AMSET without the carriers' screening of phonons (r²SCAN's bands fitted to HSE06's, with spin-orbit coupling) run on YCdSbTe in P3m1, temperature: 900, bands: hse06, carriers: holes, doping: 19 finished: μ_h (AMSET, 900 K) = 33 cm²/(V s), hole mobility μ_h at 900 K along the second-highest-mobility axis (AMSET) = 38 cm²/(V s), relative contribution of polar optical phonons to hole scattering in the pure crystal at 900 K = 95 %, Fröhlich scattering rate for holes in the pristine material at 900 K = 137.3 per ps, AMSET-calculated mobility at 900 K for a hole concentration of 10¹⁹ cm⁻³ = 30 cm²/(V s), electrical conductivity σ computed with AMSET for 10¹⁹ cm⁻³ hole doping at 900 K = 48 S/cm